Calculated properties

HSE06 gives O vacancy in Rh2O3 (space group Pbcn) (site 4c at 0 0.55 0.25) a transition level ε(0/-1) measured from the VBM of 1.57 eV, a transition level ε(0/-1) measured down from the CBM of 0.97 eV and a transition level ε(-1/-2) measured from the VBM of 2.13 eV.
r2SCAN gives ZrCo<sub>2</sub>Zn (space group No. 123) a Fermi-level DOS projected onto Zr 4d orbitals (per eV per Zr atom) of 0.085, a Fermi-level DOS projected onto Co 3d orbitals (per eV per Co atom) of 0.082 and a Fermi-level DOS projected onto Zn 3d orbitals (per eV per Zn atom) of 0.004.
r2SCAN+rVV10 gives Sc<sub>2</sub>I<sub>2</sub>Cl (space group No. 12) an energy above hull (E<sub>hull</sub>) of 6 meV atom⁻¹, a cohesive energy of the solid of 4.00 eV atom⁻¹, a mass density of 4.02 g/cm3 and an E<sub>form</sub> (SOC) of -1.463 eV atom⁻¹.
r2SCAN gives BaSrLaBiO<sub>6</sub> (space group No. 2) an elastic stiffness C24 of -1.8 GPa, an elastic stiffness C25 of -5.9 GPa, an elastic stiffness C26 of 4.7 GPa, an elastic stiffness C34 of -4.9 GPa, an elastic stiffness C35 of 4.1 GPa and an elastic stiffness C36 of 0.5 GPa.
r2SCAN+U gives Cu<sub>3</sub>Cr<sub>2</sub>O<sub>8</sub> (space group No. 2) an elastic stiffness C45 of -7.5 GPa, an elastic stiffness C46 of -0.5 GPa and an elastic stiffness C56 of -3.9 GPa.
LDA gives hcp Ru (space group No. 194) (+3.38% shear strain between [1-100] and [0001]) a DOS near E<sub>F</sub> (about ±0.2 eV) of 0.788 states/eV per atom, a mean carrier speed at the Fermi energy of 6.644 10⁵ m/s, an energy relative to the unstrained structure of 10.15 meV atom⁻¹ and a σ<sub>shear</sub> of 7.295 GPa.
r2SCAN+U predicts that CrTiSbO6 (space group P42nm) (at 600 K) has a phonon frequency at which cumulative κ<sub>lat</sub> reaches 50% of the total of 89 cm-1 and a phonon frequency at which cumulative κ<sub>lat</sub> reaches 90% of the total of 273 cm-1.
HSE06+BSE gives HfPtS<sub>3</sub>Te (space group No. 156) (+4.5% uniaxial strain along [0001]) a median photon energy of the optical transitions of 2.786 eV.
r2SCAN gives Ca<sub>2</sub>Al<sub>3</sub>Ge (space group No. 25) an elastic stiffness C44 of 28.5 GPa, an elastic stiffness C55 of 49.7 GPa and an elastic stiffness C66 of 29.2 GPa.
r2SCAN gives BeO (space group F-43m) a mass density of 3.037 g/cm3, a mean nearest-neighbour (NN) spacing of 1.644 Å, an a-axis length of 3.796 Å and an average Be-site bond length (4 nearest neighbors) of 1.644 Å. As measured, BeO (bromellite, P63mc) has a density of 3.02 g/cm³.
rev-vdW-DF2 predicts that TiNbSi<sub>4</sub> (space group No. 22) has an enthalpy of formation of -0.50 eV atom⁻¹.
r2SCAN with HSE06 band edges gives crystalline WYN<sub>2</sub> on an amorphous ZrO<sub>2</sub> substrate, interfacial oxygen 7 nm⁻² (remark: a learned potential made the glass; doubtful) a barrier height Φ<sub>Bp</sub> of 3.705 eV.